Simulation summary

HSE06 gives GdSnO (P4/nmm) a calculated band gap of 0.00 eV.
HISS+SOC predicts that NbMoSe3Te (P3m1) (-3% (0001) biaxial strain, out-of-plane dimension fixed) has a calculated band gap of 0.00 eV.